formula	symmetry	method	smallest zone-centre mode Grüneisen parameter γi (ω > 50 cm⁻¹)	Grüneisen constant of the highest-wavenumber vibration at the Brillouin zone centre	pressure coefficient of the highest zone-center phonon frequency [cm⁻¹ per GPa]	highest Γ-point phonon frequency without LO–TO splitting [cm^-1]	dω/dP of the highest Raman-active mode [cm⁻¹ per GPa]	bulk modulus K under hydrostatic loading [GPa]
Cu2 Ge1 Mg1 Te4	I-42m, tetragonal	DFT-r2SCAN	-0.28	1.45	7.46	263	7.46	51